DFT results

| crystal | space group | method | remark | result |
|---|---|---|---|---|
| In1 Nd1 Pt4 | F-43m | r2SCAN | 4f levels left out | E above hull 0.0 meV/atom; DOS at E_F 0.54 per eV per atom; unrenormalised electronic heat capacity coefficient 7.62 mJ/(mol K²); mass density 15.39 g/cc; SOC-corrected formation energy -0.844 eV/atom |
| Zr3P2 | Pnma | r2SCAN | - | E above hull 0.0 meV/atom; cohesive energy (E_coh) 6.16 eV/atom; DOS at E_F 0.47 per eV per atom; unrenormalised electronic heat capacity coefficient 5.60 mJ/(mol K²); mass density 5.94 g/cc |